Crystal & Symmetry & System & Method & Result \\
\hline
W2Ta3Ni & P4/mmm & - & EAM (force field) & shear modulus (Hill average) 81.85 GPa; Young's modulus (Hill average) 217.7 GPa; Poisson's ratio (Hill average) 0.330; longitudinal speed of sound in a polycrystal 4.404 km/s; transverse speed of sound in a polycrystal 2.219 km/s; elastic Debye temperature 293.1 K \\
Nb9VO25 & I-4 & electrons & HSE06+SOC & highest power factor over relaxation time (300 K) 6.4 ×10¹⁰ W/(m K² s); highest power factor over relaxation time (600 K) 9.1 ×10¹⁰ W/(m K² s); highest power factor over relaxation time (900 K) 12 ×10¹⁰ W/(m K² s) \\
trirutile-type magnesium tantalate & - & Cr$_{Mg}$ defect, in the growth that favours it most & r2SCAN with HSE06 band edges & formation energy with Fermi level at valence band top (charge +4) -6.26 eV; formation energy with Fermi level at valence band top (charge +3) -5.80 eV; formation energy with Fermi level at valence band top (charge +2) -4.92 eV; formation energy with Fermi level at valence band top (charge +1) -3.67 eV; formation energy with Fermi level at valence band top (charge 0) 0.28 eV \\
HfZr4 & Imma & - & r2SCAN meta-GGA & states at the Fermi level 1.05 per eV per atom \\
rhombohedral NaLiPb$_{2}$Cl$_{6}$ & No. 146 & - & r2SCAN+rVV10 shifted to the HSE06 gap & refractive index at 589 nm (across c) 1.99; refractive index at 589 nm (along c) 1.96 \\
triclinic FeS$_{6}$F$_{2}$ & No. 2 & - & r2SCAN+rVV10 & bulk over shear modulus 1.71; longitudinal sound speed 3.78 km/s; transverse sound speed 2.17 km/s; mean sound speed 2.41 km/s; Debye temperature 271 K; minimum lattice thermal conductivity 0.65 W/(m K) \\
orthorhombic K$_{2}$MgO$_{2}$ & No. 72 & - & r2SCAN meta-GGA & mean electron effective mass 0.41 electron masses \\
monoclinic Cu$_{2}$HgSiTe$_{2}$Se$_{2}$ & No. 5 & H$_{i}$ defect, in the growth that favours it most & r2SCAN+rVV10 with HSE06 band edges & formation energy with Fermi level at valence band top (charge +1) 1.28 eV; formation energy with Fermi level at valence band top (charge -1) 2.09 eV \\
tetragonal K$_{2}$RaF$_{4}$ & No. 141 & - & r2SCAN meta-GGA & volume 20.2 Å³ per atom \\
Ba2MgSbO6 & Fm-3m & - & HSE06 hybrid DFT & theoretical gap of one spin 5.23 eV \\
YCrO4F & C2/m & (110) surface, ending in half a plane of O over half a plane of O and Cr & r2SCAN meta-GGA & filled surface states above valence top 0.46 eV; tensile surface stress averaged over directions 1.4 N/m \\
rhombohedral La$_{3}$YO$_{6}$ & No. 148 & - & r2SCAN meta-GGA & formation energy -3.73 eV per atom \\